1. magnesium beryllium fluoride (MgBe2F6) (C2, monoclinic): HSE06 unit cell volume (Z = 2) 248.9 Å³, volume per atom 13.83 Å³
2. Ni4GeSi3 (P21): CHGNet 0.3.0 (machine-learned potential) unit cell volume 200.7 Å³, number of formula units Z 2
3. rubidium aluminum titanium oxide (RbAlTiO4) (Pmm2, orthorhombic): r2SCAN cell volume (Z = 4) 477.7 Å³
4. calcium iron ruthenium germanide (CaFeRuGe2) (I-4m2, tetragonal): r2SCAN conventional cell volume 174.1 Å³, number of formula units Z 2
5. imiterite (Ag2HgS2): r2SCAN unit cell volume 207.5 Å³, number of formula units Z 2, volume per atom 20.75 Å³
6. yttrium aluminum gallium nitride (YAl2GaN4) (Pm, monoclinic): r2SCAN unit cell volume 99.40 Å³, number of formula units Z 1, volume per atom 12.42 Å³
7. intermetallic PtIr (Pmmn, orthorhombic): r2SCAN unit cell volume (Z = 2) 59.21 Å³
8. nickel tin antimonide (Ni3Sn2Sb2) (C2/m, monoclinic): SevenNet-0 (machine-learned potential) cell volume V (14 atoms) 260.5 Å³